Compound & Space group & System & Functional & Remark & Result \\
\hline
HfGa & I4$_{1}$/amd, #141 & - & DFT (r2SCAN) & - & electric field gradient V$_{zz}$ at Hf -5.55 ×10²¹ V/m²; η$_{Q}$(Hf) 0.21; magnitude of the Hf quadrupole coupling constant 452 MHz; highest zero-field quadrupole resonance frequency of the Hf nuclei 96.4 MHz; electric field gradient V$_{zz}$ at Ga -2.69 ×10²¹ V/m²; η$_{Q}$(Ga) 0.82 \\
LaInS$_{3}$ & Cmc2$_{1}$, #36 & - & PET-OMAD-S+D3(BJ) (machine-learned potential) & - & volume 26 Å3/atom \\
amorphous Al76Si24 oxynitride with 37% N & - & - & r2SCAN+rVV10 & a learned potential made the glass & dielectric constant (electronic part) 3.27; static dielectric constant 8.40 \\
Ag$_{2}$AuBi & P4/mmm, #123 & - & DFT (r2SCAN) & - & number of electrons in occupied 6p states per Bi atom 3.6; normalized first moment of the occupied Bi 6p projected density of states about E$_{F}$ -3.60 eV \\
Tl$_{2}$AcScTe$_{4}$ & P2/m, #10 & - & r2SCAN+rVV10 & - & number of electrons in occupied 6s states per Tl atom 1.9; centroid of the occupied Tl 6s PDOS (E$_{VBM}$ = 0) -5.40 eV; number of electrons in occupied 6p states per Tl atom 1.0; number of electrons in occupied 3d states per Sc atom 1.6; centroid of the occupied Sc 3d PDOS (E$_{VBM}$ = 0) -2.50 eV; number of electrons in occupied 6d states per Ac atom 2.0 \\
YScAl2N4 & C2/m & +4.5% biaxial strain in the (001) plane, other dimensions held & RS-DDH & - & computed E$_{g}$ 1.9 eV \\
ScZn$_{2}$SbO$_{6}$ & R3, #146 & uniaxially strained by +3.6% along [0001] & DFT (LDA) & - & volume 11 Å3/atom \\
CaMgPtIn & Amm2, #38 & - & DFT (r2SCAN) & - & bare Drude plasma energy 4.02 eV; minimum unscreened ħω_p over polarizations 3.20 eV; lowest plasmon energy ħω_pl 11.20 eV; LSPR quality factor −ε′/ε″ (λ = 633 nm) 0.46; fraction of incident sunlight absorbed by an opaque specimen 37 %; T$_{vis}$ of a 10 nm film 36 % \\
K$_{3}$Pt$_{2}$O$_{6}$ & R$\bar{3}$, #148 & - & DFT (r2SCAN) & - & computed total gap width in the non-metallic spin channel 2.74 eV \\
MgV5O10 & P1 & - & r2SCAN+U & - & E$_{VBM}$ − E$_{VBM}$(opposite spin) 2.22 eV; spin splitting between the conduction band edges 0.73 eV \\
Li$_{8}$N$_{2}$Se & I4$_{1}$md, #109 & Si$_{\mathrm{N}}$ & r2SCAN with HSE06 band edges & further charges may be stable & FWHM at room temperature of the luminescence from hole capture by a centre of charge -1 0.52 eV \\
In4SbSe3 & I4/mmm & - & r2SCAN+rVV10 & - & DOS(E$_{F}$) 0.34 per eV per atom \\